Compound & Space group & Theory & Unit cell volume [Å³] & Number of formula units Z \\
\hline
WMoO$_{4}$ & No. 14 & r2SCAN+U & 140.8 & 2 \\